First-principles data

chalcopyrite ZnSnAs2 (space group I-42d) / r²SCAN+rVV10 / volume of the unit cell 399.7 Å³ / number of atoms in the cell 16
half-Heusler ZrNiSn (space group F-43m) / r²SCAN / cell volume V 228.6 Å³ / number of atoms in the cell 12
K3Pm2AcSe6 (space group C2/m, monoclinic) / r²SCAN+rVV10 / unit cell volume 752.4 Å³ / number of formula units Z 2 / volume per atom 31.35 Å³
Fe9Ir3B4 (space group Pm, monoclinic) / r²SCAN / unit cell volume 169.4 Å³ / number of formula units Z 1 / volume per atom 10.59 Å³
YPdAs (space group Pnma, orthorhombic) / r²SCAN / cell volume 231.0 Å³ / number of formula units Z 4
Mg4SiGeO8 (space group P3m1, trigonal) / GGA-PBEsol / unit cell volume (14 atoms) 150.3 Å³
KOsOCl4 (space group C2/m) / r²SCAN+D3(BJ) / unit cell volume (14 atoms) 309.5 Å³
TiMoReSe6 (space group P3m1, trigonal) / rVV10 / volume of the unit cell 194.2 Å³ / number of formula units Z 1
Pd4SiGe (space group Imma, orthorhombic) / HSE / cell volume (24 atoms) 358.3 Å³
Pb25Mg7Se8S24 (space group R3m, rhombohedral) / r²SCAN+rVV10 / cell volume V (hexagonal axes) 4823 Å³ / number of atoms in the cell 192
Lu4Zr2O7N2 (space group C2/m, monoclinic) / HSE / volume of the conventional unit cell 381.0 Å³ / number of formula units Z 2 / volume per atom 12.70 Å³
TaCoNiAl (space group F-43m) / EAM (force field) / cell volume V (Z = 4) 219.3 Å³
Cs2Tl3Pb (space group C2/c, monoclinic) / r²SCAN / unit cell volume (24 atoms) 1058 Å³
CsAgBrCl (space group P4/nmm, tetragonal) / r²SCAN+rVV10 / volume of the conventional unit cell (Z = 2) 255.8 Å³
Ti5Sn3 (space group P63/mcm, hexagonal) / r²SCAN / cell volume (16 atoms) 303.7 Å³
Cs2LiIn3F12 (space group R-3m, rhombohedral) / r²SCAN / volume of the conventional unit cell (hexagonal axes) 956.3 Å³ / number of atoms in the cell 54
SnPbGe2Se4 (space group P4/mmm) / MACE-MPA-0 (machine-learned potential) / unit cell volume 208.1 Å³ / number of formula units Z 1 / volume per atom 26.01 Å³
RbPbMoO5 (space group C2/c, monoclinic) / r²SCAN / unit cell volume (Z = 4) 603.5 Å³
Mg3ZnSn2O8 (space group R-3m, rhombohedral) / AM05 / volume of the unit cell (hexagonal axes) 487.8 Å³ / number of formula units Z 3 / volume per atom 11.62 Å³
SnCdSeTe (space group R3m) / GGA-PBEsol / unit cell volume (hexagonal axes) 319.4 Å³ / number of atoms in the cell 12 / volume per atom 26.61 Å³
sodium triborate (NaB3O5) (space group Cc, monoclinic) / r²SCAN / unit cell volume (36 atoms) 388.1 Å³
ScHfPt6 (space group P4/mmm, tetragonal) / r²SCAN / cell volume (8 atoms) 127.2 Å³
Sr8Sb4OH2 (space group I4/mmm, tetragonal) / GGA-PBEsol / unit cell volume 842.2 Å³ / number of formula units Z 2 / volume per atom 28.07 Å³
grossular garnet Ca3Al2Si3O12 / optB88-vdW / cell volume V (160 atoms) 1686 Å³